Calculated properties

Task: estimate the r²SCAN+rVV10 result for Br₈Pb₂TlY (space group P2/m, no. 10).
Answer: 4d-projected electron count per Y site in the occupied bands 1.6, 4p-projected electron count per Br site in the occupied bands 5.4 and VBM-referenced center of mass of the occupied Br 4p partial DOS -1.97 eV

Q: What does r²SCAN+rVV10 give for Cs₄Sb₂Zn (space group R3̄m, no. 166)?
A: The m* of holes parallel to the (001) plane is 1.7 m₀ and the hole eff. mass (c direction) is 1.6 m₀.

Q: What does r²SCAN with HSE06 band edges give for Zr on Y's site in xenotime YPO4 (space group I41/amd) (in the growth that favours it most)?
A: The E_f(q = +1, E_F = E_VBM) is -3.59 eV, the E_f(q = 0, E_F = E_VBM) is 1.59 eV and the E_f(q = -1, E_F = E_VBM) is 9.23 eV.

Q: What does r²SCAN give for GeNiSn (space group Pnma, no. 62)?
A: The shortest Ni–Ge distance is 2.44 Å and the shortest Ni–Sn distance is 2.57 Å.

Task: estimate the r²SCAN+rVV10 result for CrPdSe₄ (space group C2/m, no. 12).
Answer: Pd 4d contribution to N(E_F) in states per eV per Pd atom 0.12, Cr 3d contribution to N(E_F) in states per eV per Cr atom 0.32 and Se 4p contribution to N(E_F) in states per eV per Se atom 0.46

Q: What does a photodiode's simulation (drift-diffusion, with HSE06's gap and AMSET on r²SCAN's bands) give for FePS (space group P2₁/c, no. 14) (wavelength: 850, thickness: 800, diameter: 10, bias: 2.8, gap: HSE06, bands: semilocal) (remark: for evenly absorbed light, since the calculation absorbs none)?
A: The photodiode cut-off frequency is 12.08 GHz and the saturation photocurrent density is 9720.4 A/cm².

Task: estimate the r²SCAN result for Hf5ZrIn6 (space group Immm).
Answer: absorption cross section per unit volume of a small sphere in water from 400 to 700 nm 14 μm²/μm³ and absorption cross section per unit volume of a small sphere in water from 700 to 1350 nm 6.9 μm²/μm³

Q: What does r²SCAN+rVV10 give for Cs₂LiNbS₄ (space group P1̄, no. 2)?
A: The calculated minimum direct energy gap is 2.87 eV.

Task: estimate the r²SCAN result for Ba₄Cr₂NbS₉ (space group P321, no. 150).
Answer: VBM-referenced center of mass of the occupied S 3p partial DOS -3.39 eV

Task: estimate the r²SCAN + SOC result for Fe₄O₁₅Sr₅W (space group C2/m, no. 12).
Answer: magnetization due to electron spin 0.31 T

Task: estimate the r²SCAN result for Mo₁₃Ta₃ (space group Amm2, no. 38).
Answer: ħω_p 7.06 eV, root-mean-square Fermi velocity 8.00 ×10⁵ m/s, figure of merit ρ_0λ 8.40 ×10⁻¹⁶ Ω m², smallest principal plasma frequency 6.86 eV, ħω_p (max) 7.22 eV and best-axis ρλ 8.10 ×10⁻¹⁶ Ω m²

Q: What does PET-MAD-S 1.6+D3(BJ) (machine-learned potential) give for ordered Bi₂Se₀.₅S₀.₅Te₂ (space group C2/m, no. 12) (C2/m ordering, 100% unlike pairs)?
A: The formation energy from the elements is -0.33 eV/atom.

Task: estimate the r²SCAN result for YRuIn4 (space group Pmma).
Answer: average QTAIM atomic volume of Y 18.2 Å3, average QTAIM atomic volume of Ru 21.4 Å3 and average QTAIM atomic volume of In 23.9 Å3

Q: What does DD-RSH-CAM give for a Sn substitutional on Bi (Sn_Bi) in Bi₆O₂₀P₄Sr (space group P1̄, no. 2) (2i position, fractional coordinates 0.19, 0.7, 0.67)?
A: The (+1/-1) CTL above the VBM is 3.12 eV and the (+1/-1) CTL below the CBM is 2.92 eV.

Task: estimate the r²SCAN result for V4RhAu3 (space group I4/mmm) (remark: doubtful: the cells may be in different spin or electronic states, so their differences needn't come from the stated change).
Answer: lowest ω_opt(Γ) (< 0 if imaginary) 54.94 1/cm

Task: estimate the r²SCAN with HSE06 band edges result for a K substitutional on Ba (K_Ba) in cubic double perovskite barium yttrium tantalate (remark: The perfect crystal gains by a distortion that a defect or a carrier set off in another calculation, so it is probably unstable at 0 K, and these numbers are for the undistorted form).
Answer: unpaired electron number in the q = +1 state 0.00, unpaired electron number in the q = 0 state 1 and unpaired electron number in the q = -1 state 0.00

Task: estimate the HSE06 with spin-orbit coupling where it matters, over all directions result for MoOF3 (space group Cmcm) (remark: without spin-orbit coupling).
Answer: CBM effective mass 0.50 m₀

Q: What does PBEsol + SOC give for iridium dioxide (IrO₂) (space group P4₂/mnm, no. 136)?
A: The superconducting critical temperature T_c at μ* = 0.10 is 0.00 K and the superconducting critical temperature T_c at μ* = 0.16 is 0.00 K.

Task: estimate the r²SCAN result for Ge₂IrRuSr (space group I4̄m2, no. 119).
Answer: average interband ε₂ between 800 and 2500 nm 14

Task: estimate the r²SCAN+rVV10 result for amorphous Ge50Si50 oxide (remark: a learned potential made the glass).
Answer: density (d) 2.931 g/cm³, E-modulus 55.790 GPa, average cation coordination 4.020, average bond length 1.685 Å and E_form -2.341 eV/atom

Q: What does r²SCAN give for PdSbO4 (space group I41md)?
A: The magnitude of the Pd spin magnetic moment with spin-orbit coupling is 0.65 μ_B and the total m_s (with SOC) is 0.99 μB per formula unit.

Task: estimate the r²SCAN+rVV10 with HSE06 band edges result for Fm3̄m TaC (100) on top of P6₃/mmc BaAgSb (101̄0) (remark: this method failed a lab check: a barrier's change between two metals on one substrate).
Answer: Schottky barrier to the conduction band 0.452 eV and Schottky barrier to the valence band -0.0976 eV

Task: estimate the r²SCAN result for AgO₁₃Sb₅ (space group Cmcm, no. 63).
Answer: electron DOS mass m_de 0.29 m₀, effective density of states in the conduction band at room temperature 3.9e+18 per cm³, energy difference between the first and second conduction bands 0.70 eV, hole effective mass 13 m₀, valence-band density-of-states effective mass 16 m₀ and effective DOS N_v (T = 300 K) 1.6e+21 per cm³

Task: estimate the r²SCAN result for Ca₂Cu₂Ge₂Sr (space group R3̄m, no. 166).
Answer: 3d-projected electron count per Cu site in the occupied bands 9.8, Cu 3d-band center vs. E_F (occupied states) -2.95 eV, 4s-projected electron count per Ge site in the occupied bands 1.7, Ge 4s-band center vs. E_F (occupied states) -8.40 eV, 4p-projected electron count per Ge site in the occupied bands 4.1 and Ge 4p-band center vs. E_F (occupied states) -2.06 eV